Computed values

1. BaRa3O4 (No. 65): PET-MAD-S 1.6+D3(BJ) (machine-learned potential) cell volume (16 atoms) 360.5 Å³
2. Ag3Ni4Ru (No. 1): DFT-PBEsol cell volume 105.1 Å³, number of formula units Z 1
3. KCuCO3F (No. 26): DFT (r2SCAN) cell volume 179.8 Å³, number of formula units Z 2
4. Gd2S3-type Sc2O3 (Pnma): hybrid DFT (HSE06) cell volume 206.2 Å³, number of atoms in the cell 20